First-principles data

formula; symmetry; case; theory; remark; result
pyrite-type PdN2; -; conduction electrons; HSE06+SOC; -; "highest power factor over relaxation time (300 K) 90 ×10¹⁰ W/(m K² s); highest power factor over relaxation time (600 K) 160 ×10¹⁰ W/(m K² s); highest power factor over relaxation time (900 K) 220 ×10¹⁰ W/(m K² s)"
copper gold selenide (CuAuSe4); #11; holes in the valence band; HSE06+SOC; -; highest power factor over relaxation time (300 K) 4.8 ×10¹⁰ W/(m K² s)
rhodium bromide (RhBr3); #12; holes in the valence band; r2SCAN+SOC; The undoped crystal's own electrons and holes change the coefficient by 10 μV/K or more up to 10¹⁸ per cm³ at 900 K, and the second set's often at heavier doping and lower temperature too. Those values hang on the gap, and on giving electrons and holes the same relaxation time. r2SCAN usually makes a gap too narrow. HSE06 gives these bands a gap of 2.49 eV; "highest power factor over relaxation time (300 K) 14 ×10¹⁰ W/(m K² s); highest power factor over relaxation time (600 K) 18 ×10¹⁰ W/(m K² s); highest power factor over relaxation time (900 K) 18 ×10¹⁰ W/(m K² s)"
Ga2TaSbO8; #65; conduction electrons; HSE06+SOC; -; highest power factor over relaxation time (with a coefficient of at least 100 microvolt per K, 300 K) 8.3 ×10¹⁰ W/(m K² s)
strontium zirconium nitride (SrZrN2); #166; holes in the valence band; r2SCAN+SOC; The undoped crystal's own electrons and holes change the coefficient by 10 μV/K or more up to 10¹⁸ per cm³ at 600 K and up to 10¹⁹ at 900 K, and the second set's often at heavier doping and lower temperature too. Those values, of which some even have their sign reversed, hang on the gap, and on giving electrons and holes the same relaxation time. r2SCAN usually makes a gap too narrow. HSE06 gives these bands a gap of 1.15 eV; "highest power factor over relaxation time (300 K) 7.9 ×10¹⁰ W/(m K² s); highest power factor over relaxation time (600 K) 35 ×10¹⁰ W/(m K² s); highest power factor over relaxation time (900 K) 74 ×10¹⁰ W/(m K² s)"
Bi2Te2Se; #11; holes in the valence band; r2SCAN+SOC; The undoped crystal's own electrons and holes change the coefficient by 10 μV/K or more up to 10¹⁹ per cm³ at 300 K, up to 10²⁰ at 600 K and up to 10²¹ at 900 K, and the second set's often at heavier doping and lower temperature too. Those values, of which some even have their sign reversed, hang on the gap, and on giving electrons and holes the same relaxation time. r2SCAN usually makes a gap too narrow. HSE06 gives these bands a gap of 0.17 eV; "highest power factor over relaxation time (300 K) 17 ×10¹⁰ W/(m K² s); highest power factor over relaxation time (600 K) 23 ×10¹⁰ W/(m K² s); highest power factor over relaxation time (900 K) 24 ×10¹⁰ W/(m K² s)"
silver indium hafnium sulfide (AgInHfS4); #74; conduction electrons; r2SCAN+SOC; The undoped crystal's own electrons and holes change the coefficient by 10 μV/K or more up to 10¹⁸ per cm³ at 900 K, and the second set's often at heavier doping and lower temperature too. Those values hang on the gap, and on giving electrons and holes the same relaxation time. r2SCAN usually makes a gap too narrow. HSE06 gives these bands a gap of 1.55 eV; "highest power factor over relaxation time (with a coefficient of at least 100 microvolt per K, 300 K) 2.4 ×10¹⁰ W/(m K² s); highest power factor over relaxation time (with a coefficient of at least 100 microvolt per K, 600 K) 6.8 ×10¹⁰ W/(m K² s)"
MgZnTe2; P3m1; electrons; r2SCAN+SOC; -; "highest power factor over relaxation time (300 K) 1.6 ×10¹⁰ W/(m K² s); highest power factor over relaxation time (600 K) 6.2 ×10¹⁰ W/(m K² s); highest power factor over relaxation time (900 K) 21 ×10¹⁰ W/(m K² s)"
Ba2GeP2; #14; conduction electrons; r2SCAN+SOC; The undoped crystal's own electrons and holes change the coefficient by 10 μV/K or more up to 10¹⁸ per cm³ at 600 K and up to 10¹⁹ at 900 K, and the second set's often at heavier doping and lower temperature too. Those values hang on the gap, and on giving electrons and holes the same relaxation time. r2SCAN usually makes a gap too narrow. HSE06 gives these bands a gap of 0.94 eV; "highest power factor over relaxation time (300 K) 10 ×10¹⁰ W/(m K² s); highest power factor over relaxation time (600 K) 22 ×10¹⁰ W/(m K² s); highest power factor over relaxation time (900 K) 30 ×10¹⁰ W/(m K² s)"
indium tungsten oxide (In6WO12); #148; holes in the valence band; r2SCAN+SOC; The holes are so heavy that they may hop rather than move in bands, which the calculation assumes; "highest power factor over relaxation time (300 K) 9.7 ×10¹⁰ W/(m K² s); highest power factor over relaxation time (600 K) 13 ×10¹⁰ W/(m K² s); highest power factor over relaxation time (900 K) 15 ×10¹⁰ W/(m K² s)"
cubic Y2O3; -; conduction electrons; r2SCAN+SOC; -; "highest power factor over relaxation time (300 K) 3.0 ×10¹⁰ W/(m K² s); highest power factor over relaxation time (600 K) 8.0 ×10¹⁰ W/(m K² s); highest power factor over relaxation time (900 K) 13 ×10¹⁰ W/(m K² s)"
CuC2N3; #63; conduction electrons; r2SCAN+SOC; -; highest power factor over relaxation time (with a coefficient of at least 100 microvolt per K, 600 K) 22 ×10¹⁰ W/(m K² s)
Ti2TeSe6; #12; conduction electrons; r2SCAN+SOC; The undoped crystal's own electrons and holes change the coefficient by 10 μV/K or more up to 10¹⁹ per cm³ at 300 K, up to 10²⁰ at 600 K and up to 10²¹ at 900 K, and the second set's often at heavier doping and lower temperature too. Those values, of which some even have their sign reversed, hang on the gap, and on giving electrons and holes the same relaxation time. r2SCAN usually makes a gap too narrow. HSE06 gives these bands a gap of 0.38 eV; "highest power factor over relaxation time (300 K) 19 ×10¹⁰ W/(m K² s); highest power factor over relaxation time (600 K) 37 ×10¹⁰ W/(m K² s); highest power factor over relaxation time (900 K) 42 ×10¹⁰ W/(m K² s)"
Ca3AsCl3; #221; conduction electrons; HSE06+SOC; -; "highest power factor over relaxation time (300 K) 12 ×10¹⁰ W/(m K² s); highest power factor over relaxation time (600 K) 34 ×10¹⁰ W/(m K² s); highest power factor over relaxation time (900 K) 62 ×10¹⁰ W/(m K² s)"
calcium zinc antimonide (CaZn2Sb2); #164; holes in the valence band; HSE06+SOC; -; "highest power factor over relaxation time (300 K) 3.9 ×10¹⁰ W/(m K² s); highest power factor over relaxation time (600 K) 10 ×10¹⁰ W/(m K² s); highest power factor over relaxation time (900 K) 18 ×10¹⁰ W/(m K² s)"
Y4O4S3; #38; conduction electrons; HSE06+SOC; -; "highest power factor over relaxation time (300 K) 13 ×10¹⁰ W/(m K² s); highest power factor over relaxation time (600 K) 34 ×10¹⁰ W/(m K² s); highest power factor over relaxation time (900 K) 57 ×10¹⁰ W/(m K² s)"